First-principles data

DFT-PBEsol run on PdCoAuIn (space group Pmmm) (remark: another spin order may be lower) finished: net moment = 1.10 μB/formula unit
PW91 run on Co₂Pd (space group Immm, no. 71) (remark: another spin order may be lower) finished: net moment = 3.79 μB/formula unit
DFT-r2SCAN run on Fe₂Au₆Li (space group C2/m, no. 12) (remark: another spin order may be lower) finished: net moment = 7.02 μB/formula unit
DFT-r2SCAN run on lanthanum orthoantimonate (space group P2₁/c, no. 14) finished: net moment = 0.00 μB/formula unit